Simulation summary

With r2SCAN, we obtain for tetragonal cesium cadmium tin oxide (Cs<sub>2</sub>CdSnO<sub>4</sub>) (space group I-4, no. 82) a formation energy relative to the convex hull of 49 meV atom⁻¹, an energy of cohesion of 3.71 eV per atom, a density ρ of 5.50 g/cm3 and a SOC-corrected formation energy of -1.577 eV per atom.
With r2SCAN, we obtain for hexagonal yttrium gold silicide (Y<sub>2</sub>Au<sub>6</sub>Si<sub>3</sub>) (space group P-62m, no. 189) a compression modulus of 113 GPa.
Calculations on beta-pentalithium aluminate with r2SCAN yield an energy separation ΔE to the next valence band of 0.00 eV.
With r2SCAN+rVV10, we obtain for tetragonal silver mercury gallium sulfide (AgHg<sub>2</sub>GaS<sub>4</sub>) (space group I-42m, no. 121) an E<sub>form</sub> of -0.41 eV per atom.